Simulation summary

[isotropic Eliashberg theory in r2SCAN] MgZn2-type KNa₂: T_c (isotropic Migdal–Eliashberg) = 0.0 K
[Eliashberg theory (on r2SCAN's linear response, with PBEsol's spin-orbit correction)] Mg₆Sn₂Sb (space group No. 164), spin-orbit: if heavy: T_c (isotropic Migdal–Eliashberg) = 0.1 K, r2SCAN superconducting critical temperature from the anisotropic Eliashberg equations with any spin–orbit coupling (SOC) correction applied = 0.6 K, λ_ep = 0.42, logarithmic average phonon frequency ω_log in r2SCAN, including any spin-orbit correction = 7.5 meV, Sommerfeld constant from r2SCAN with any spin-orbit coupling correction included = 8.29 mJ/(mol K²), London magnetic penetration depth of the defect-free crystal (r2SCAN plus any SOC correction) = 59 nm
[isotropic Eliashberg theory in PBEsol] cubic Laves phase lanthanum dialuminide (space group No. 227): T_c (isotropic Migdal–Eliashberg) = 2.8 K; vs observed: superconducting temperature = 3.24 K
[isotropic Eliashberg theory in r2SCAN] Nb₃S₄ (space group No. 176), spin-orbit: if heavy: T_c (isotropic Migdal–Eliashberg) = 7.5 K; vs observed: superconducting temperature = 4 K (single crystal)